Simulation summary

Formula, Symmetry, System, Theory, Remark, Result, experiment
Ca3Os4Si4, "I-43m, No. 217", -, r2SCAN, -, formation energy -0.5 eV/atom, -
Pm-3m SrZrO3(100) on P21/c Ag2SiS3(001), -, -, r2SCAN+rVV10 with HSE06 band edges, -, valence band step from Ag2SiS3 to SrZrO3 -0.723 eV; conduction band step from Ag2SiS3 to SrZrO3 1.62 eV, -
LiO, "P63/mmc, No. 194", wurtzite-type initial configuration, LDA, -, formation energy -1.1 eV/atom, "Li2O2 (hexagonal, P63/mmc): formation enthalpy -632.62 kJ/mol (298 K)"
CuBSe2(103)/Ta2O5(100), -, -, r2SCAN+rVV10 with HSE06 band edges, -, valence band step from Ta2O5 to CuBSe2 3.43 eV; conduction band step from Ta2O5 to CuBSe2 1.09 eV, -
CuIrTaO6, "P42nm, No. 102", -, r2SCAN, -, convex hull distance ΔE_hull 72 meV/atom; atomisation energy per atom 5.64 eV/atom; density 9.05 g/cc; formation energy with SOC -1.646 eV/atom; cohesive energy with SOC 5.52 eV/atom, -
K2BaHgSb2, Pmc21, -, r2SCAN+rVV10, -, Vzz at the Ba nucleus 5.09 ×10²¹ V/m²; EFG asymmetry parameter η at the Ba site 0.05; magnitude of the Ba quadrupole coupling constant 29.1 MHz; highest nuclear quadrupole resonance frequency of barium 14.5 MHz, -
BaPd2SnAs, I4/mmm, 119Sn Mössbauer spectrum, r2SCAN, -, δ(Sn) relative to CaSnO3 or SnO2 1.92 mm/s; Sn quadrupole splitting 1.26 mm/s; Vzz at the Sn nucleus -15.2 ×10²¹ V/m²; EFG asymmetry parameter η at the Sn site 0.00, -
Zr3TiSe2Te6, P2/m, -1% biaxial strain in the (001) plane, r2SCAN+D3(BJ), -, lowest zone-center optical phonon frequency (negative if imaginary) 41.84 cm-1, -
Ba2LaRuO6, "P-1, No. 2", -, HSE06, not the ground state, lowest zone-center optical phonon frequency (negative if imaginary) 43.21 cm-1, -
a-As31Te53Se16 (at.%), -, -, r2SCAN with HSE06's shift, "a learned potential made the glass; this method failed a lab check: Tauc gap, between like materials", calculated Tauc gap 0.737 eV, -
Fm-3m ScSb(100) on C2/m Ga2O3(100), -, -, r2SCAN+rVV10, -, shortest nearest-neighbor distance across the interface 2.35 Å; interfacial dipole energy 0.26 eV, -
CuRe2(NH3)4O8, P-1, -, r2SCAN+U+rVV10, -, total magnetic moment per atom 0.0 μB/atom, -